DFT results

Crystal, Symmetry, Theory, Remark, Result
Sr4NiRu3O12, Im-3m, r2SCAN+U, -, volume of the conventional unit cell 485.2 Å³; number of atoms in the cell 40; volume per atom 12.13 Å³
In₅AuBa, P4/mmm, MACE-MPA-0 (machine-learned potential), -, cell volume V (Z = 1) 196.8 Å³
SiSn, I-4m2, LDA, -, unit cell volume 82.40 Å³; number of formula units Z 2
Hf4TiMoSi4, P4/m, PBEsol, -, conventional cell volume (10 atoms) 165.2 Å³
SnW₃, Pm-3n, r2SCAN, -, cell volume V (Z = 2) 134.0 Å³
ZnGaScO₄, R3m, PBEsol, -, volume of the conventional unit cell (hexagonal axes) 235.7 Å³; number of atoms in the cell 21
SnZnAg₂S₃, P1, r2SCAN+rVV10, -, volume of the unit cell (35 atoms) 746.5 Å³
CuPt-ordered GaInAs₂, -, r2SCAN+D3(BJ), -, unit cell volume (hexagonal axes) 303.1 Å³; number of atoms in the cell 12; volume per atom 25.26 Å³
Zn₄SnSe₅, Imm2, PBEsol, -, cell volume V 492.0 Å³; number of atoms in the cell 20; volume per atom 24.60 Å³
SnAlBa₂As, P2₁/m, MACE-MPA-0 (machine-learned potential), -, unit cell volume (Z = 2) 365.0 Å³
GePbC, P3m1, PBEsol, -, unit cell volume 115.0 Å³; number of formula units Z 2
GeVO₄, Cc, r2SCAN+U, -, cell volume 454.1 Å³; number of atoms in the cell 48
Pb₂Se₄H₂, P1, r2SCAN+rVV10, -, unit cell volume 199.1 Å³; number of atoms in the cell 8
BiHgSrNa, P4₂/mmc, r2SCAN+rVV10, -, cell volume 241.8 Å³; number of atoms in the cell 8
SnNiAg₂S₄, I-42m, r2SCAN, -, unit cell volume 355.0 Å³; number of atoms in the cell 16; volume per atom 22.19 Å³
PuLi₂K₂O₄, C2/m, r2SCAN+U, -, unit cell volume 255.6 Å³; number of atoms in the cell 18
PdIrZr₆, I4/mmm, MS-B86bl, -, unit cell volume 326.9 Å³; number of atoms in the cell 16
TiMnIrPt, F-43m, r2SCAN+rVV10, -, unit cell volume (16 atoms) 236.6 Å³; volume per atom 14.79 Å³
InGa₃P₄, P3m1, PET-MAD-S 1.6+D3(BJ) (machine-learned potential), -, unit cell volume 170.1 Å³; number of atoms in the cell 8; volume per atom 21.26 Å³
CuO, P42/mmc, RPBE, -, cell volume (Z = 2) 46.88 Å³
Ag₂Na₄BrCl₅, Cmmm, mBEEF, -, unit cell volume 546.6 Å³; number of atoms in the cell 24
U₂H₂BrCl₃, P3m1, r2SCAN+rVV10, -, unit-cell volume 176.2 Å³; number of formula units Z 1
Au₃K₃P₂, R-3m, MACE-MPA-0 (machine-learned potential), doubtful: it relaxed to a cell whose proportions differ from the given one's by over 8%, volume of the conventional unit cell (hexagonal axes) 720.5 Å³; number of atoms in the cell 24
CaLiPb, I4/mmm, r2SCAN, -, unit cell volume 324.7 Å³; number of atoms in the cell 12